CuAl<sub>2</sub>Se<sub>4</sub> (R-3m) by MS1 (remark: doubtful: it includes the strain energy of another functional's geometry) → ΔH<sub>f</sub> -0.62 eV/atom
BiNO<sub>2</sub>F<sub>6</sub> (Cmmm) by DFT (LDA) (remark: doubtful: it relaxed to a cell whose proportions differ from the given one's by over 8%) → ΔH<sub>f</sub> -1.50 eV/atom
NbPO<sub>5</sub> (P4/nmm) by SevenNet-0 (machine-learned potential) → ΔH<sub>f</sub> -2.46 eV/atom
C10H20O2 (P21) by r²SCAN+rVV10 → ΔH<sub>f</sub> -0.28 eV/atom
Cs4NaPu3O12 (Im-3m, #229) by DFT (r2SCAN) → ΔH<sub>f</sub> -2.44 eV/atom
SrAg<sub>6</sub>F<sub>8</sub> (R-3) by DFT (r2SCAN) (remark: doubtful: it relaxed to a cell whose proportions differ from the given one's by over 8%) → ΔH<sub>f</sub> -1.72 eV/atom
Li<sub>3</sub>Co<sub>4</sub>Ni<sub>2</sub>Ge<sub>3</sub> (Imm2) by DFT (PBEsol) → ΔH<sub>f</sub> -0.31 eV/atom
SrSn<sub>2</sub> (Pnma) by AM05 (remark: doubtful: it includes the strain energy of another functional's geometry) → ΔH<sub>f</sub> -0.50 eV/atom